Crystal; Symmetry; Theory; Remark; Net magnetic moment [μB/formula unit]
LaMn3O4; Pm-3n; HSEsol; another spin order may be lower; 14.00